Within r²SCAN, AsCu₃Se₄ [P4̄3m] is found to have a unit cell volume (Z = 1) of 171.6 Å³.
Ag₆CsRbSe₄ [Cm] was studied in HSE, where its unit cell volume equals 634.1 Å³ and its number of formula units Z equals 2.